At the r²SCAN level, CaMoB4 (P6/mmm) shows an elastic constant (C11) of 524 GPa, an elastic constant (C12) of 44.0 GPa, an elastic constant (C13) of 77.9 GPa, an elastic constant (C33) of 380 GPa and an elastic constant (C44) of 175 GPa.

At the r2SCAN+U level, F₂FeNbNiO₄ (Pm) shows an elastic constant (C44) of 68.2 GPa, an elastic constant (C55) of 122 GPa, an elastic constant (C66) of 74.5 GPa, an elastic constant (C15) of 14.0 GPa, an elastic constant (C25) of -4.7 GPa and an elastic constant (C35) of 14.2 GPa.

At the r²SCAN level, BaPtSn3 (I4mm) shows an elastic constant (C11) of 109 GPa, an elastic constant (C12) of 44.4 GPa, an elastic constant (C13) of 49.6 GPa, an elastic constant (C33) of 109 GPa, an elastic constant (C44) of 31.9 GPa and an elastic constant (C66) of 31.8 GPa.

According to r²SCAN, Y2W2Si2C (C2/m) has an elastic constant (C11) of 299 GPa, an elastic constant (C12) of 140 GPa, an elastic constant (C13) of 81.1 GPa, an elastic constant (C22) of 209 GPa, an elastic constant (C23) of 101 GPa and an elastic constant (C33) of 258 GPa.

According to r2SCAN+rVV10, Ba6PdS5 (C2/m) has an elastic constant (C46) of 10.9 GPa.

At the r²SCAN level, AsAu₃S₃ (R3c) shows an elastic constant (C11) of 49.0 GPa, an elastic constant (C12) of 26.5 GPa, an elastic constant (C13) of 29.7 GPa, an elastic constant (C33) of 44.1 GPa, an elastic constant (C44) of 14.0 GPa and an elastic constant (C14) of 2.1 GPa.

According to r2SCAN+rVV10, CuC₂NH₂Br (P-1) has an elastic constant (C44) of 17.3 GPa, an elastic constant (C55) of 4.5 GPa, an elastic constant (C66) of 8.5 GPa, an elastic constant (C14) of 0.6 GPa, an elastic constant (C15) of 0.4 GPa and an elastic constant (C16) of -0.4 GPa.

At the r²SCAN level, O₉Rh₂Sr₄Zr (P321) shows an elastic constant (C11) of 174 GPa, an elastic constant (C12) of 67.6 GPa, an elastic constant (C13) of 70.7 GPa, an elastic constant (C33) of 250 GPa, an elastic constant (C44) of 43.3 GPa and an elastic constant (C14) of 6.2 GPa.

According to r²SCAN, BaGa₂Pt₂Y (P-3m1) has an elastic constant (C11) of 134 GPa, an elastic constant (C12) of 76.5 GPa, an elastic constant (C13) of 58.0 GPa, an elastic constant (C33) of 84.6 GPa, an elastic constant (C44) of 18.7 GPa and an elastic constant (C14) of 2.4 GPa.

At the r²SCAN level, Ge₃Lu₃Ni₂ (Cmcm) shows an elastic constant (C11) of 222 GPa, an elastic constant (C12) of 66.9 GPa, an elastic constant (C13) of 71.1 GPa, an elastic constant (C22) of 198 GPa, an elastic constant (C23) of 57.3 GPa and an elastic constant (C33) of 202 GPa.

According to r2SCAN+rVV10, Te₅Ti (Cm) has an elastic constant (C44) of 11.5 GPa, an elastic constant (C55) of 4.5 GPa, an elastic constant (C66) of 32.9 GPa, an elastic constant (C15) of 0.4 GPa, an elastic constant (C25) of -0.7 GPa and an elastic constant (C35) of 0.9 GPa.

According to r²SCAN, CaGeF (R-3m) has an elastic constant (C11) of 131 GPa, an elastic constant (C12) of 42.7 GPa, an elastic constant (C13) of 37.1 GPa, an elastic constant (C33) of 110 GPa, an elastic constant (C44) of 46.0 GPa and an elastic constant (C14) of 6.0 GPa.